Computed values

Formula	Symmetry	Case	Functional	Result
In2O3 (110) covered by InNbO4 (110)	-	-	r²SCAN+rVV10	work of separation 2.31 J/m²; shortest distance across 2.00 Å; interface dipole 1.10 eV
BaTiO3 (barium titanate)	P21/m, #11	conduction electrons	r²SCAN + spin-orbit coupling	Seebeck coefficient at 600 K (doping 1e+18 per cm³) -748 μV/K; Seebeck coefficient at 600 K (doping 1e+19 per cm³) -550 μV/K; Seebeck coefficient at 600 K (doping 1e+20 per cm³) -352 μV/K; Seebeck coefficient at 600 K (doping 1e+21 per cm³) -157 μV/K